Q: What does Boltzmann equation in PET-MAD, on a structure that the potential relaxed and DFT didn't give for tetragonal CdKP (P4/nmm) (temperature: 300)?
A: The mean lattice thermal conductivity at 300 K by the Boltzmann equation in a learned potential is 2.55 W/(m K), the lattice thermal conductivity in its best direction at 300 K by the Boltzmann equation in a learned potential is 3.06 W/(m K), the lattice thermal conductivity in its worst direction at 300 K by the Boltzmann equation in a learned potential is 1.53 W/(m K), the ratio of the best direction's lattice thermal conductivity to the worst's at 300 K by the Boltzmann equation in a learned potential is 2.00, the mean lattice thermal conductivity with one isotope of each element at 300 K by the Boltzmann equation in a learned potential is 2.58 W/(m K) and the mean width of the phonons, as a share of their frequency, at 300 K by the Boltzmann equation in a learned potential is 2.40 %.